DFT results

Q: What does HSE06+D3(BJ) give for hexagonal Sb2Te in P-3m1?
A: The unit-cell volume (Z = 3) is 266.2 Å³.

Q: What does r2SCAN give for langasite-type La₃Ga₅SnO₁₄?
A: The unit cell volume is 307.7 Å³, the number of atoms in the cell is 23 and the volume per atom is 13.38 Å³.

Task: estimate the SevenNet-l3i5 (machine-learned potential) result for Pb₂RuBiO₆ in P2₁/c, no. 14 (remark: not the ground state).
Answer: cell volume V (20 atoms) 296.0 Å³

Task: estimate the HSE12s result for CoCuAl₂ in Imm2, no. 44 (remark: doubtful: it relaxed to a cell whose proportions differ from the given one's by over 8%).
Answer: unit cell volume (Z = 2) 97.25 Å³

Q: What does PET-OMat-S (machine-learned potential) give for Cd3SSeTe in P3m1?
A: The cell volume V is 183.9 Å³ and the number of atoms in the cell is 6.

Task: estimate the PBE+D3(BJ) result for MgGeO₃ ilmenite.
Answer: volume of the conventional unit cell (hexagonal axes) 302.8 Å³ and number of atoms in the cell 30

Task: estimate the r2SCAN result for LiAg₂BiSe₄ in I-4, no. 82.
Answer: unit cell volume (16 atoms) 438.7 Å³

Task: estimate the r2SCAN result for Mg3Ir2Ag in P4/mmm.
Answer: unit cell volume 94.08 Å³ and number of atoms in the cell 6

Q: What does PET-OMAD-S (machine-learned potential) give for AgMo₃ in Pm-3m, no. 221?
A: The conventional cell volume is 61.46 Å³, the number of formula units Z is 1 and the volume per atom is 15.37 Å³.

Task: estimate the r2SCAN result for CuInGeSe₄ in I-4, no. 82.
Answer: volume of the conventional unit cell 360.1 Å³, number of formula units Z 2 and volume per atom 25.72 Å³

Q: What does WC give for LaLuO₃ in P3m1, no. 156?
A: The unit cell volume (5 atoms) is 71.63 Å³ and the volume per atom is 14.33 Å³.

Task: estimate the r²SCAN+rVV10 result for Na2PoTe in Cmcm.
Answer: cell volume V 532.3 Å³ and number of formula units Z 4